| crystal | symmetry | method | strongest infrared line [cm-1] | strongest infrared line's intensity [km/mol] | total infrared intensity [km/mol] | highest polar longitudinal frequency [cm-1] |
|---|---|---|---|---|---|---|
| ZrOF2 | Pca21, no. 29 | r²SCAN+rVV10 and r²SCAN | 238 | 370 | 2472 | 802 |
| Au3InTiTe4 | P-43m | r²SCAN+rVV10 and r²SCAN | 103 | 255 | 667 | 264 |
| Ag2F3 | C2/c, no. 15 | r²SCAN and HSE06 | 406 | 284 | 957 | 498 |
| O2BiF6 | P-1, no. 2 | r²SCAN+rVV10 and HSE06 | 515 | 324 | 1749 | 1822 |
| TaAlSrO5 | C2/c, no. 15 | r2SCAN meta-GGA | 567 | 1674 | 8960 | 865 |
| alpha-NiMoO4 | C2/m | PBEsol+U | 571 | 1832 | 5157 | 1013 |
| Fe2Ba2As4O11 | I4/mcm, no. 140 | r²SCAN+U and HSE06 | 296 | 4363 | 13497 | 896 |
| AuLa3GeS7 | P63, no. 173 | r2SCAN meta-GGA | 208 | 1572 | 4948 | 424 |
| Na2Zn(SeO4)2·2H2O | P-1, no. 2 | r2SCAN meta-GGA | 3379 | 4705 | 14758 | 3444 |
| Ca4MgAl2Si3O14 | P1 | r2SCAN meta-GGA | 831 | 905 | 14664 | 1083 |
| Sr4Ba3O7 | Immm, no. 71 | r2SCAN meta-GGA | 105 | 1896 | 9588 | 451 |
| CrLaTeO6 | P-31c, no. 163 | r²SCAN+U and HSE06 | 459 | 2425 | 6840 | 736 |
| GeO2 | Ima2, no. 46 | r2SCAN meta-GGA | 852 | 465 | 1740 | 1014 |
| GaCuCl4 | P-42c, no. 112 | r2SCAN meta-GGA | 357 | 259 | 668 | 382 |
| KF·2H2O | Pmc21 | r²SCAN+rVV10 and r²SCAN | 3471 | 1459 | 5063 | 3601 |
| SrMnO4B | Pnma, no. 62 | r²SCAN+U and HSE06 | 1223 | 1509 | 5903 | 1333 |
| TiGaF6 | P-1, no. 2 | r²SCAN+U and HSE06 | 530 | 700 | 2918 | 691 |
| TiZnN2 | Pna21, no. 33 | r2SCAN meta-GGA | 605 | 1535 | 5899 | 821 |
| CuC2S2O6F6 | P-1, no. 2 | r²SCAN+rVV10 and HSE06 | 1170 | 2102 | 7404 | 1337 |
| CuCoCrF6 | P-31c | r²SCAN+U and HSE06 | 493 | 775 | 2234 | 584 |
| IrCoCa3O6 | C2/c, no. 15 | r²SCAN+U and HSE06 | 556 | 935 | 7207 | 697 |
| FeSnWO6 | C2/c | r²SCAN+U and HSE06 | 572 | 1899 | 10684 | 833 |
| LaRhTe | F-43m | r²SCAN+rVV10 and r²SCAN | 156 | 205 | 397 | 167 |
| Li8N2Te | I41md, no. 109 | r2SCAN meta-GGA | 452 | 2189 | 6319 | 638 |
| VAl2F9 | P-3m1, no. 164 | r²SCAN+U and HSE06 | 623 | 2085 | 5032 | 786 |
| L-Mg2NF | - | r2SCAN meta-GGA | 553 | 730 | 2202 | 699 |
| Ga2InN3 | Cc, no. 9 | r2SCAN meta-GGA | 503 | 1778 | 5679 | 699 |
| InMnAgTe3 | Cm, no. 8 | r²SCAN+rVV10 and PBEsol+U | 178 | 125 | 663 | 210 |
| MgBi4O9 | P2/c, no. 13 | r2SCAN meta-GGA | 323 | 1818 | 11989 | 657 |
| MnCs2S2 | Ibam, no. 72 | r²SCAN+rVV10 and HSE06 | 253 | 409 | 993 | 311 |
| Ba5OSe4 | I4, no. 79 | r²SCAN+rVV10 and r²SCAN | 42 | 695 | 2968 | 301 |
| Cu2MgGeSe4 | I-42m | r2SCAN meta-GGA | 267 | 499 | 1344 | 303 |